Simulation summary

[r2SCAN] PbBe2(PO4)2 (P2_1/c, monoclinic): single-crystal elastic constant C11 = 166 GPa, single-crystal elastic constant C12 = 71.0 GPa, single-crystal elastic constant C13 = 70.0 GPa, single-crystal elastic constant C22 = 176 GPa, single-crystal elastic constant C23 = 37.6 GPa, single-crystal elastic constant C33 = 74.6 GPa
[r²SCAN+DMFT at 600 K with a fixed double counting] HfNbMnFe3 (R3m, rhombohedral), double counting: fixed, bands: r2scan, kelvin: 600: DMFT magnetic-ion character of the band-edge states (lesser of the two edge values, 0 if there is no gap or a broad band defines it) = 0.00 %
[PBEsol] PtIrGe2 (Pmc2_1, orthorhombic): elastic Debye temperature θD = 319.3 K
[HSE06] In5Al2N3As4 (R3m, rhombohedral), tin-on-indium substitution (Sn_In) (site 5 of 5), sublattice concentration 1/15: ΔE_sub = 0.27 eV
[r2SCAN] Ca2MgPt2In3 (Cm, monoclinic): Ca-3d N(EF) per eV per Ca atom = 0.33, Pt-5d N(EF) per eV per Pt atom = 0.19, In-5s N(EF) per eV per In atom = 0.057, In-5p N(EF) per eV per In atom = 0.58
[r2SCAN] WRu2Pt4 (C2/m, monoclinic): principal EFG component Vzz at the W site = 5.90 ×10²¹ V/m², principal EFG component Vzz at the Ru site = 1.89 ×10²¹ V/m², EFG asymmetry parameter η at the Ru site = 0.54, magnitude of CQ(Ru) = 21.0 MHz, position of the highest-frequency peak in the ruthenium NQR spectrum = 6.00 MHz
[r2SCAN] Cr3FeNi12 (P4/mmm, tetragonal): Cr-3d N(EF) per eV per Cr atom = 1.37, Fe-3d N(EF) per eV per Fe atom = 0.16, Ni-3d N(EF) per eV per Ni atom = 0.98
[r²SCAN+rVV10] Ni4V4SbTe7 (Pm): site magnetic moment (max.) = 1.74 μB, net magnetization = 0.00 T, magnitude of the spin polarization at the Fermi level = 0.00 %, E(lowest non-FM order) − E(FM) = -65 meV per magnetic atom
[r2SCAN] Ti2Ni2GeSb (I-42d): single-crystal elastic constant C11 = 246 GPa, single-crystal elastic constant C12 = 97.4 GPa, single-crystal elastic constant C13 = 98.5 GPa, single-crystal elastic constant C33 = 247 GPa, single-crystal elastic constant C44 = 83.7 GPa, single-crystal elastic constant C66 = 84.3 GPa
[r2SCAN] MoGa2 (Cmcm): mean Bader atomic volume of molybdenum = 16.5 Å^3, mean Bader atomic volume of gallium = 14.4 Å^3
[r2SCAN] BaRh(BO3)2 (R-3, rhombohedral): average on-site force constant of Ba = 85 N/m, average on-site force constant of Rh = 574 N/m, average on-site force constant of B = 554 N/m, average on-site force constant of O = 314 N/m
[r2SCAN] chalcopyrite CuGaSe2 (I-42d): total magnetic moment per atom = 0.00 μ_B/atom
[HSE06] Pd3Se4 (C2/m, monoclinic), (001) facet, 11.1 Å thick (remark: doubtful: it includes the strain energy of another functional's geometry): surface energy σ = 0.84 J/m^2
[r2SCAN] Ti6InGa (P-6m2): N(EF) = 0.45 per eV per atom
[r2SCAN] As4Al2NSb5 (Pm, monoclinic): density of states N(E) averaged over approximately EF ± 0.4 eV = 0.242 states/eV per atom
[r2SCAN] RbSrCaO6I (R3, rhombohedral): static dielectric constant ε0 = 8.7
[a learned potential, harmonic, on a structure that the potential relaxed and DFT didn't] NaCaPbInSe4 (Imma, orthorhombic): lowest Γ-point optical phonon frequency from a machine-learned potential (negative if imaginary) = 15 1/cm, ω_max(Γ) (MLIP, no LO-TO splitting) = 234 1/cm, lowest phonon frequency at cell-doubling wavevectors from a machine-learning potential (negative if imaginary) = -50 1/cm, imaginary soft-mode frequency from an ML potential (most negative value, 0 if none) = -50 1/cm, highest phonon wavenumber calculated with a machine-learning force field = 250 1/cm
[r2SCAN] Y3O2N (Pnma, orthorhombic): visible light transmittance of a 10 nm film = 81 %, width of the hyperbolic frequency range = 0.00 eV, avg. Im ε_inter for λ from 800 to 2500 nm = 5.5
[HSE06] CuSO4·3H2O (Cc, monoclinic): calculated direct band gap = 4.37 eV
[r²SCAN with HSE06 band edges] bixbyite In2O3 (Ia-3, cubic), bismuth-on-indium substitution (Bi_In), position 24d, fractional coordinates 0.28, 0, 0.25, growth limit with the lowest E_form for this defect (remark: further charges may be stable): defect formation energy at the valence band maximum (q = +2) = -2.81 eV, defect formation energy at the valence band maximum (q = +1) = -1.27 eV, defect formation energy at the valence band maximum (q = 0) = 0.55 eV
[r²SCAN+rVV10 shifted to the HSE06 gap] BaMnBiF (P4/nmm, tetragonal): refractive index at 589 nm (E ⊥ c) = 3.40, nc(589 nm) = 3.14
[r2SCAN] SrNb2 (Fd-3m, cubic): mass density = 6.06 g/cm3, decomposition energy ΔEd (compound minus competing phases) = 805 meV/atom, atomisation energy per atom = 4.08 eV per atom, electronic density of states at the Fermi level N(EF) = 1.30 per eV per atom
[r2SCAN] Sc4Rh2PtIn (R-3m, rhombohedral): intraband plasma frequency = 4.80 eV, rms band velocity at the Fermi level = 5.55 ×10⁵ m/s, interconnect figure of merit ρλ = 12.5 ×10⁻¹⁶ Ω m², minimum unscreened plasma frequency = 4.75 eV, max. plasma freq. = 4.83 eV, ρλ product along the best axis = 12.4 ×10⁻¹⁶ Ω m²
[r²SCAN+U+rVV10] Rb2TlMn2Cl7 (I4/mmm): centroid of the occupied Mn 3d PDOS (E_VBM = 0) = -2.48 eV, n(Cl 3p) per atom summed over filled states = 5.7, centroid of the occupied Cl 3p PDOS (E_VBM = 0) = -1.92 eV
[r2SCAN] Sc4ZnGa (P2_1/m, monoclinic): n(Sc 3d) per atom summed over filled states = 1.9, centre of gravity of the occupied Sc 3d states with respect to the Fermi energy = -1.41 eV, n(Zn 3d) per atom summed over filled states = 9.9, centre of gravity of the occupied Zn 3d states with respect to the Fermi energy = -7.23 eV, n(Ga 4s) per atom summed over filled states = 1.3, centre of gravity of the occupied Ga 4s states with respect to the Fermi energy = -6.64 eV
[r2SCAN] Ca4LuO(BO3)3 (Cm, monoclinic), temperature: 300 K: grain-interior phonon thermal conductivity parallel to b at 100 nm grain size = 1.3 W/(m·K), lattice contribution to the thermal conductivity along c within one grain of size 100 nm = 2.1 W/(m·K)
[r²SCAN+rVV10] Li2HgSnSe4 (I-42m, tetragonal): principal EFG component Vzz at the Se site = 29.0 ×10²¹ V/m², EFG asymmetry parameter η at the Se site = 1
[r²SCAN+U] Na4Ce2Cl9 (P-3c1, trigonal): distance to the convex hull = 51 meV/atom, mass density = 2.76 g/cm3
[r2SCAN] Pd5B2–Ge(001) interface: specific interfacial energy = 0.36 J/m^2
[r²SCAN+rVV10] Al2SbAs (P-4m2, tetragonal), temperature: 300 K: median mean free path of heat-carrying phonons = 270 nm, median heat-carrier speed = 2.6 km s⁻¹, median phonon scattering time for heat-carrying modes = 110 ps
[r²SCAN with HSE06 band edges] wurtzite ZnSe (P6_3mc, hexagonal), hydrogen interstitial (H_i), under the most favorable growth conditions for the defect: defect formation energy at the valence band maximum (q = +1) = 0.89 eV, defect formation energy at the valence band maximum (q = -1) = 3.98 eV
[rVV10] Fe2Pd3Ni (C2/m): total magnetic moment per atom = 1.25 μ_B/atom